Computed values

hexagonal Pt2Si4U3 in P-62m by r2SCAN => unit-cell volume 177.9 Å³, number of formula units Z 1, volume per atom 19.77 Å³
alpha-Zr in P63/mmc by MACE-MPA-0 (machine-learned potential) => unit-cell volume 46.94 Å³, number of atoms in the cell 2
tetragonal BrCdF2K in P4/mmm by HSE06 => unit-cell volume 111.1 Å³, number of atoms in the cell 5
Janus PtSSe in P3m1 by optB88-vdW (remark: doubtful: it relaxed to a cell whose proportions differ from the given one's by over 8%) => unit-cell volume 60.71 Å³, number of atoms in the cell 3, volume per atom 20.24 Å³